Calculated properties

crystal	space group	method	remark	result
Fe₂Ru₆AlSi₃	P4/mmm, tetragonal	r2SCAN	-	total spin moment 0.00 μB/formula unit
Ni₂ZrGe	P6₃/mmc, hexagonal	r2SCAN	the magnetic order is undecided	total magnetic moment 0.3 μB per formula unit
CaEuFeNbO₆	F4̄3m, cubic	r2SCAN+U	-	net moment per formula unit 2.0 μB
cubic perovskite SrCoO3	Pm-3m	PBE	-	total spin moment 2.40 μB/formula unit
strontium manganite	R3̄c, rhombohedral	LAK	not the ground state	total spin moment 3.06 μB per formula unit
KCo₂S₂	I4/mmm, tetragonal	r2SCAN	the magnetic order is undecided	net magnetic moment 0.00 μB/formula unit
Cs4SrSn3Se9	R3	r2SCAN	-	magnetic moment per formula unit 0.00 μB
Mg₂MnGeO₆	R3̄, rhombohedral	r2SCAN+U	the magnetic order is undecided	total spin moment per formula unit 3.0 μB